Calculated properties

Task: estimate the DD-r2SCANH with spin-orbit coupling result for indium molybdenum technetium selenide (InMo3Tc3Se8) in #146.
Answer: minimum direct energy gap less the fundamental gap with the dielectric-dependent hybrid DD-r²SCANH 0.08 eV

Q: What does DD-r2SCANH with spin-orbit coupling give for potassium sodium telluride (KNaTe) in #62?
A: The minimum direct energy gap less the fundamental gap with the dielectric-dependent hybrid DD-r²SCANH is 0.00 eV.

Task: estimate the DD-r2SCANH with spin-orbit coupling result for K2O6Si2Zn in #20.
Answer: minimum direct energy gap less the fundamental gap with the dielectric-dependent hybrid DD-r²SCANH 0.00 eV

Task: estimate the DD-r2SCANH with spin-orbit coupling result for GeLiTe2 in #2.
Answer: minimum direct energy gap less the fundamental gap with the dielectric-dependent hybrid DD-r²SCANH 0.28 eV

Task: estimate the DD-r2SCANH with spin-orbit coupling result for Cs4Sr4(AsO3)3(BO3) in R3.
Answer: minimum direct energy gap less the fundamental gap with the dielectric-dependent hybrid DD-r²SCANH 0.08 eV

Q: What does DD-r2SCANH give for Li2CN2 (lithium carbodiimide) in #139?
A: The minimum direct energy gap less the fundamental gap with the dielectric-dependent hybrid DD-r²SCANH is 0.00 eV.

Q: What does DD-r2SCANH give for Sc2TiO5 in Pnma?
A: The minimum direct energy gap less the fundamental gap with the dielectric-dependent hybrid DD-r²SCANH is 0.04 eV.

Q: What does DD-r2SCANH with spin-orbit coupling give for tetragonal barium molybdate?
A: The minimum direct energy gap less the fundamental gap with the dielectric-dependent hybrid DD-r²SCANH is 0.00 eV.

Q: What does DD-r2SCANH with spin-orbit coupling give for In3AsP2 in Cc?
A: The minimum direct energy gap less the fundamental gap with the dielectric-dependent hybrid DD-r²SCANH is 0.00 eV.

Task: estimate the DD-r2SCANH result for 4H-silicon carbide in #186.
Answer: minimum direct energy gap less the fundamental gap with the dielectric-dependent hybrid DD-r²SCANH 1.24 eV

Q: What does DD-r2SCANH with spin-orbit coupling give for calcium zinc oxide (CaZn4O5) in #156?
A: The minimum direct energy gap less the fundamental gap with the dielectric-dependent hybrid DD-r²SCANH is 0.00 eV.

Task: estimate the DD-r2SCANH with spin-orbit coupling result for copper tantalum oxide (CuTaO3) in #167.
Answer: minimum direct energy gap less the fundamental gap with the dielectric-dependent hybrid DD-r²SCANH 0.02 eV